Computed values

With r²SCAN, we obtain for CsKCr4O9 (C2/m) (remark: another spin order may be lower) a net magnetic moment of 8.00 μB per formula unit.
Calculations on MoNbSeTe3 (P3m1) with PBEsol+SOC (remark: doubtful: a missing or small moment may come from starting with too little spin, or none) yield a total spin moment per formula unit of 0.05 μB.
Calculations on LiAl16Te8S16 (Cm) with r²SCAN (remark: the magnetic order is undecided) yield a M_tot per f.u. of 1.00 μB.
With r²SCAN, we obtain for spinel CuS4V2 a total spin moment per formula unit of 3.00 μB.
With GGA-PBE, we obtain for GdMg6 (R-3m) a net magnetic moment of 0.00 μB per formula unit.
With r²SCAN+U+rVV10, we obtain for CoO6SnY2 (P31m) (remark: the magnetic order is undecided) a net moment of 0.99 μB/formula unit.
With r²SCAN, we obtain for CoCuF6 (R-3) a magnetic moment of 2.0 μB per formula unit.
With r²SCAN, we obtain for glaserite-type K3LuO8V2 a magnetic moment of 0.00 μB per formula unit.
Calculations on Mg3ScY4 (P4/mmm) with r²SCAN yield a total magnetic moment of 0.00 μB per formula unit.
With r²SCAN+rVV10, we obtain for In2S3SeZn (P1) a total magnetic moment of 0.00 μB per formula unit.
Calculations on MnN2Sr (Cmce) with r²SCAN yield a total magnetic moment per formula unit of 0.00 μB.
Calculations on CsRe8Te8Se8Cl31 (P1) with HSE06+D3 yield a total magnetic moment per formula unit of 0.00 μB.